When SnBrCl (Amm2) is calculated with optB86b-vdW, the net moment is 0.00 μB/formula unit.
We ran r2SCAN+rVV10 on LaMn<sub>4</sub>Se<sub>8</sub> (R-3m) and found that its net magnetic moment is 15.00 μB/formula unit.